Calculated properties

crystal & symmetry & method & energy above the ground-state hull [meV atom⁻¹] & cohesive energy [eV/atom] & crystal density [g/cm^3] & E$_{form}$ (SOC) [eV/atom] \\
\hline
SnCu$_3$Cs$_2$F$_{12}$ & P2$_1$/c & r²SCAN & 0.0 & 3.92 & 4.52 & -2.425 \\
NpK$_3$O$_2$F$_5$ & I4$_1$/a & r²SCAN & 0.0 & 4.75 & 4.29 & -3.216 \\